{"formula": "Ta2FeCo9", "sg": "No. 123", "xc": "r²SCAN", "⟨q_Bader⟩(Ta) [e]": 1.25, "⟨q_Bader⟩(Fe) [e]": 0.31, "⟨q_Bader⟩(Co) [e]": -0.31}
{"formula": "GdBiO2I2", "sg": "No. 99", "xc": "r2SCAN+rVV10", "⟨q_Bader⟩(Gd) [e]": 2.08, "⟨q_Bader⟩(Bi) [e]": 1.79, "⟨q_Bader⟩(O) [e]": -1.31, "⟨q_Bader⟩(I) [e]": -0.62}
{"formula": "K3TmSi2O7", "sg": "No. 193", "xc": "r²SCAN", "⟨q_Bader⟩(K) [e]": 0.85, "⟨q_Bader⟩(Tm) [e]": 2.26, "⟨q_Bader⟩(Si) [e]": 3.31, "⟨q_Bader⟩(O) [e]": -1.63}
{"formula": "GaAlTeO6", "sg": "P42nm", "xc": "r²SCAN", "⟨q_Bader⟩(Ga) [e]": 2.07, "⟨q_Bader⟩(Al) [e]": 2.60, "⟨q_Bader⟩(Te) [e]": 3.50, "⟨q_Bader⟩(O) [e]": -1.36}
{"formula": "Tl2Ba2AgO6", "sg": "No. 12", "xc": "r²SCAN", "⟨q_Bader⟩(Tl) [e]": 1.34, "⟨q_Bader⟩(Ag) [e]": 0.98, "⟨q_Bader⟩(Ba) [e]": 1.59, "⟨q_Bader⟩(O) [e]": -1.14}
{"formula": "Ga3Sn5F19", "sg": "No. 108", "xc": "r²SCAN", "⟨q_Bader⟩(Ga) [e]": 2.20, "⟨q_Bader⟩(Sn) [e]": 1.67, "⟨q_Bader⟩(F) [e]": -0.79}
{"formula": "KCu2ICl2", "sg": "No. 11", "xc": "r2SCAN+rVV10", "⟨q_Bader⟩(K) [e]": 0.86, "⟨q_Bader⟩(Cu) [e]": 0.45, "⟨q_Bader⟩(I) [e]": -0.36, "⟨q_Bader⟩(Cl) [e]": -0.71}
{"formula": "La4Mg7Sn6", "sg": "No. 12", "xc": "r²SCAN", "⟨q_Bader⟩(La) [e]": 1.36, "⟨q_Bader⟩(Mg) [e]": 1.42, "⟨q_Bader⟩(Sn) [e]": -2.57}
{"formula": "C16H13NO3S2", "sg": "No. 4", "xc": "r2SCAN+rVV10", "⟨q_Bader⟩(C) [e]": 0.02, "⟨q_Bader⟩(H) [e]": 0.11, "⟨q_Bader⟩(O) [e]": -1.32, "⟨q_Bader⟩(N) [e]": -1.41, "⟨q_Bader⟩(S) [e]": 1.80}
{"formula": "Sr2Pt4AgAs3", "sg": "No. 115", "xc": "r²SCAN", "⟨q_Bader⟩(Sr) [e]": 1.45, "⟨q_Bader⟩(Pt) [e]": -0.70, "⟨q_Bader⟩(Ag) [e]": 0.02, "⟨q_Bader⟩(As) [e]": -0.05}
{"formula": "Li6AlSb3", "sg": "No. 11", "xc": "r²SCAN", "⟨q_Bader⟩(Li) [e]": 0.88, "⟨q_Bader⟩(Al) [e]": 1.55, "⟨q_Bader⟩(Sb) [e]": -2.27}
{"formula": "Cs2LiRuBr6", "sg": "No. 164", "xc": "r2SCAN+rVV10", "⟨q_Bader⟩(Cs) [e]": 0.86, "⟨q_Bader⟩(Li) [e]": 0.90, "⟨q_Bader⟩(Ru) [e]": 0.93, "⟨q_Bader⟩(Br) [e]": -0.59}
{"formula": "Ti2Rh3Pd3", "sg": "No. 47", "xc": "r²SCAN", "⟨q_Bader⟩(Ti) [e]": 1.57, "⟨q_Bader⟩(Rh) [e]": -0.53, "⟨q_Bader⟩(Pd) [e]": -0.51}
{"formula": "Ba6NiAg", "sg": "No. 163", "xc": "r²SCAN", "⟨q_Bader⟩(Ba) [e]": 0.61, "⟨q_Bader⟩(Ni) [e]": -1.99, "⟨q_Bader⟩(Ag) [e]": -1.66}
{"formula": "Pd8SnAs2", "sg": "No. 12", "xc": "r²SCAN", "⟨q_Bader⟩(Pd) [e]": -0.14, "⟨q_Bader⟩(Sn) [e]": 0.81, "⟨q_Bader⟩(As) [e]": 0.17}
{"formula": "CaNiRhGa2", "sg": "No. 119", "xc": "r²SCAN", "⟨q_Bader⟩(Ca) [e]": 1.42, "⟨q_Bader⟩(Ni) [e]": -0.35, "⟨q_Bader⟩(Rh) [e]": -0.86, "⟨q_Bader⟩(Ga) [e]": -0.10}